PBE gives KBiS2 (R-3m) a unit cell volume (hexagonal axes, Z = 3) of 336.8 Å³.

PBEsol gives RbTl3In4Se4 (Cm) a unit cell volume (Z = 2) of 730.8 Å³.

MACE-MPA-0 (machine-learned potential) gives PdPtTe₂ (#164) a unit cell volume of 90.14 Å³ and a number of formula units Z of 1.

PBE+D3(BJ) gives CdS₂Zn (#156) a unit cell volume of 178.4 Å³ and a number of formula units Z of 2.

r²SCAN+rVV10 gives NaLaRhH6 (Pmmm) a unit cell volume (9 atoms) of 95.85 Å³.

PET-OMAD-S (machine-learned potential) predicts that scheelite-type NaO4I (I41/a) has a unit cell volume of 346.6 Å³, a number of atoms in the cell of 24 and a volume per atom of 14.44 Å³.

GFN1-xTB (tight binding) predicts that PtRh₆ (#12) has a unit cell volume of 206.7 Å³, a number of atoms in the cell of 14 and a volume per atom of 14.76 Å³.

SCC-DFTB (tight binding) gives Ag (Fm-3m) a unit cell volume (4 atoms) of 77.06 Å³.

PBE gives AlLaO₄Pb (#107) a unit cell volume of 186.0 Å³, a number of atoms in the cell of 14 and a volume per atom of 13.29 Å³.

LDA gives C₄RuSc₃ (#71) a unit cell volume of 175.4 Å³ and a number of atoms in the cell of 16.

r²SCAN predicts that Pt₃Sn₂Sr (#191) has a unit cell volume (Z = 1) of 127.8 Å³.

r²SCAN+SOC predicts that AlLa₃Tl₂Y₃Zn₃ (#44) has a unit cell volume (Z = 2) of 635.7 Å³.

PET-OMat-S (machine-learned potential) predicts that MnO₃Pt (#161) has a unit cell volume (hexagonal axes) of 345.3 Å³, a number of formula units Z of 6 and a volume per atom of 11.51 Å³.

r²SCAN gives C₇HfSi₆ (#44) a unit cell volume (28 atoms) of 308.8 Å³.

r²SCAN gives C₃KN₅O₄ (#14) a unit cell volume (Z = 4) of 676.0 Å³.

PBEsol predicts that hcp Cu has a unit cell volume (2 atoms) of 22.73 Å³.

r²SCAN+rVV10 predicts that Al₁₆Li₁₆Se₃₉Zn₈ (#1) has a unit cell volume (Z = 1) of 1805 Å³ and a volume per atom of 22.85 Å³.

r²SCAN+rVV10 gives CNb₂Zn (#194) a unit cell volume of 115.3 Å³ and a number of atoms in the cell of 8.

PBEsol gives Cd₂IP (#156) a unit cell volume of 123.9 Å³, a number of atoms in the cell of 4 and a volume per atom of 30.96 Å³.

r²SCAN predicts that CaLaNi₂ (#38) has a unit cell volume of 178.6 Å³ and a number of atoms in the cell of 8.

r²SCAN predicts that NiTe₂Tm₆ (#189) has a unit cell volume of 225.8 Å³ and a number of atoms in the cell of 9.

PBEsol gives AlGaP₂ (#156) a unit cell volume of 81.17 Å³, a number of formula units Z of 1 and a volume per atom of 20.29 Å³.

r²SCAN+rVV10 gives AtS₈Ta₂ (#97) a unit cell volume (Z = 4) of 1048 Å³.

MACE-MPA-0 (machine-learned potential) predicts that CaNi₂Si₂ (#139) has a unit cell volume of 155.0 Å³, a number of formula units Z of 2 and a volume per atom of 15.50 Å³.